Computed values

[r²SCAN] YInTiO5 (space group #15): magnetization M = 0.00 Bohr magnetons per atom
[r²SCAN] ordered Sn0.5Ge0.5S (space group #4): magnetization M = 0.00 Bohr magnetons per atom
[r²SCAN] Ca6GeO8 (space group #225): magnetization M = 0.00 Bohr magnetons per atom
[r²SCAN] NbIrZn (space group #216): magnetization M = 0.36 Bohr magnetons per atom
[r²SCAN] Na5AmO4 (space group #71): magnetization M = 0.60 Bohr magnetons per atom
[r²SCAN+U] Sr3Fe2MoO9 (space group #12): magnetization M = 0.00 Bohr magnetons per atom
[r²SCAN] MgHgSe2 (space group Pmn21): magnetization M = 0.00 Bohr magnetons per atom
[r²SCAN] Mn2Fe2Ni (space group #107), -0.5% uniaxial strain along [001]: magnetization M = 2.81 Bohr magnetons per atom
[r²SCAN+U] K2NpSnBr8 (space group #10): magnetization M = 0.25 Bohr magnetons per atom
[r²SCAN+rVV10] Rb3Sc2TiTe6 (space group #12): magnetization M = 0.00 Bohr magnetons per atom
[r²SCAN] Ni4SnSiO8 (space group #216): magnetization M = 0.57 Bohr magnetons per atom
[r²SCAN] LaPd4Si2 (space group #136): magnetization M = 0.00 Bohr magnetons per atom
[r²SCAN+rVV10] ErYSeO6 (space group #19) (remark: 4f moments left out): magnetization M = 0.00 Bohr magnetons per atom
[r²SCAN+rVV10] LiCl (lithium chloride) (space group #220): magnetization M = 0.00 Bohr magnetons per atom
[r²SCAN] SrNbTeO6 (space group #163): magnetization M = 0.00 Bohr magnetons per atom
[r²SCAN] CeMgPdGe2 (space group I-4m2): magnetization M = 0.00 Bohr magnetons per atom